Computed values

compound & symmetry & system & functional & remark & result \\
\hline
HfZrO4 & Pc & Al on Zr's site next to a vacancy of O, an ordered alloy & HSE & shallow levels aren't counted & highest thermodynamically stable charge state 2 e; lowest stable charge state -3 e \\
monoclinic Mg$_6$PtAg$_3$ & P2$_1$/m & - & r²SCAN & - & minimum magnesium–platinum bond distance d$_{min}$ 2.66 Å; minimum magnesium–silver bond distance d$_{min}$ 2.76 Å; nearest-neighbour spacing d(Mg–Mg) 2.88 Å \\
cubic PdIn & P2$_1$3 & - & r²SCAN & - & electric field gradient V$_{zz}$ at Pd 0.56 ×10²¹ V/m²; EFG asymmetry parameter η at the Pd site 0.00; absolute value of the nuclear quadrupole coupling constant of palladium 8.97 MHz; highest Pd NQR frequency 2.69 MHz; electric field gradient V$_{zz}$ at In -8.60 ×10²¹ V/m²; EFG asymmetry parameter η at the In site 0.00 \\
tetragonal ordered Sn$_{0.5}$Si$_{0.5}$O$_2$ & I-4 & (001) biaxial strain, ε = +4.5% & HSE & - & theoretical E$_g$ (direct) 5.315 eV; energy relative to the unstrained structure 6.128 meV per atom; average in-plane stress (σ$_{xx}$ + σ$_{yy}$)/2 (tensile > 0) 1.406 GPa \\
Rb3ScF6 & Fm-3m & - & GGA-PBEsol & - & atomic volume 20 Å3/atom \\
orthorhombic Sr$_2$Pd$_2$ZnAl & Ibam & - & r²SCAN & - & absolute value of the nuclear quadrupole coupling constant of palladium 30.8 MHz; highest Pd NQR frequency 9.23 MHz; electric field gradient V$_{zz}$ at Zn -1.05 ×10²¹ V/m²; EFG asymmetry parameter η at the Zn site 0.47; absolute value of the nuclear quadrupole coupling constant of zinc 3.10 MHz; highest Zn NQR frequency 0.894 MHz \\
triclinic Pb$_3$AlF$_9$·H$_2$O & P-1 & - & r²SCAN & - & single-crystal elastic constant C44 25.6 GPa; single-crystal elastic constant C55 30.1 GPa; single-crystal elastic constant C66 34.0 GPa; single-crystal elastic constant C14 10.6 GPa; single-crystal elastic constant C15 -2.9 GPa; single-crystal elastic constant C16 -5.1 GPa \\
tetragonal ordered NiRh$_2$Ga$_{0.5}$Al$_{0.5}$ & P4/mmm & - & r²SCAN & - & reflectance at a wavelength of 450 nm 61 %; reflectance at a wavelength of 550 nm 64 %; reflectance at a wavelength of 633 nm 62 %; reflectance at a wavelength of 650 nm 61 % \\